Cd<sub>2</sub>MgO<sub>3</sub> in P-3m1, +0.75% biaxial strain in the (0001) plane by r²SCAN (remark: without LO-TO splitting) => highest Γ-point phonon frequency 515 cm-1
Ca<sub>2</sub>Sn in Pnma by r²SCAN (remark: without LO-TO splitting) => highest Γ-point phonon frequency 215 cm-1
B<sub>4</sub>Cr in Immm, +1.6% uniaxial strain along [100], other dimensions held by MACE-MPA-0 (machine-learned potential) (remark: without LO-TO splitting) => highest Γ-point phonon frequency 866 cm-1
Lu2AsBi in R-3m, +1.2% biaxial strain in the (0001) plane by HSE (remark: without LO-TO splitting) => highest Γ-point phonon frequency 159 cm-1
AsCaNa in F-43m by GGA-PBEsol (remark: without LO-TO splitting) => highest Γ-point phonon frequency 193 cm-1
moncheite (PtTe<sub>2</sub>), +0.5% uniaxial strain along [11-20] by LDA (remark: without LO-TO splitting) => highest Γ-point phonon frequency 172 cm-1
Ba<sub>2</sub>GaPt in R3m by GGA-PBEsol (remark: without LO-TO splitting) => highest Γ-point phonon frequency 177 cm-1